First-principles data

Q: What does r²SCAN + spin-orbit coupling give for holes in CaCl2-type platinum dioxide (remark: The undoped crystal's own electrons and holes change the coefficient by 10 μV/K or more up to 10¹⁸ per cm³ at 600 K and up to 10²⁰ at 900 K, and the second set's often at heavier doping and lower temperature too. Those values, of which some even have their sign reversed, hang on the gap, and on giving electrons and holes the same relaxation time. r2SCAN usually makes a gap too narrow. HSE06 gives these bands a gap of 2.04 eV)?
A: The Seebeck coefficient at 300 K (doping 1e+18 per cm³) is 716 μV/K, the Seebeck coefficient at 300 K (doping 1e+19 per cm³) is 518 μV/K, the Seebeck coefficient at 300 K (doping 1e+20 per cm³) is 324 μV/K and the Seebeck coefficient at 300 K (doping 1e+21 per cm³) is 153 μV/K.

Q: What does HSE06 + spin-orbit coupling give for electrons as charge carriers in NASICON-type SrTi4P6O24 (remark: The electrons are so heavy that they may hop rather than move in bands, which the calculation assumes)?
A: The Seebeck coefficient at 300 K (doping 1e+18 per cm³) is -798 μV/K, the Seebeck coefficient at 300 K (doping 1e+19 per cm³) is -600 μV/K, the Seebeck coefficient at 300 K (doping 1e+20 per cm³) is -401 μV/K and the Seebeck coefficient at 300 K (doping 1e+21 per cm³) is -202 μV/K.